Calculated properties

At the DFT (r2SCAN) level, B4 Cr1 Y1 in Pbam, #55 shows a resistivity times mean free path along worst axis of 291 ×10⁻¹⁶ Ω m².

According to r²SCAN+rVV10, Au1 Ba1 Bi3 in Pmn2<sub>1</sub>, #31 has a resistivity times mean free path along worst axis of 36.1 ×10⁻¹⁶ Ω m².

According to DFT (r2SCAN), Ag1 S4 V2 in C2/m, #12 has a resistivity times mean free path along worst axis of 133 ×10⁻¹⁶ Ω m² and a spin polarisation of current of 100 %.

According to DFT (r2SCAN), In5 Mg6 in Cmmm, #65 has a resistivity times mean free path along worst axis of 15.1 ×10⁻¹⁶ Ω m².

At the DFT (r2SCAN) level, Ac1 H1 Mg1 Tl1 in P4/nmm, #129 shows a resistivity times mean free path along worst axis of 31.9 ×10⁻¹⁶ Ω m².

According to DFT (r2SCAN), Ca2Au4Al3 in Cmce has a resistivity times mean free path along worst axis of 21.2 ×10⁻¹⁶ Ω m².

At the DFT (r2SCAN) level, Mg6 Pd2 Zn1 in P-3m1, #164 shows a resistivity times mean free path along worst axis of 17.4 ×10⁻¹⁶ Ω m².

According to DFT (r2SCAN), NbMoRh6 in P4/mmm has a resistivity times mean free path along worst axis of 11.0 ×10⁻¹⁶ Ω m².